Crystal, Space group, System, Functional, Result
Ti3Ta2NbRu6, P4mm, -, r²SCAN, cell length a 4.388 Å; c lattice constant 9.384 Å
PtNi3, P6_3/mmc, -, r²SCAN, cell length a 5.147 Å; c lattice constant 4.168 Å; ρ 12.89 g/cm3; average nearest-neighbor distance 2.531 Å; average bond length from Pt to its 12 closest atoms 2.576 Å
Au4SnSb, P4mm, -, r²SCAN, cell length a 4.306 Å; c lattice constant 6.743 Å; ρ 13.66 g/cm3; average nearest-neighbor distance 2.778 Å; average bond length from Au to its 9 closest atoms 2.954 Å
ordered Ga0.5Al0.5P0.5Sb0.5, P-4m2, under 3 GPa pressure, r²SCAN, cell length a 4.048 Å; c lattice constant 11.48 Å; ρ 4.401 g/cm3; average nearest-neighbor distance 2.436 Å; d_min(Sb–first shell) 2.570 Å; distance from Sb to its farthest first-shell neighbor 2.586 Å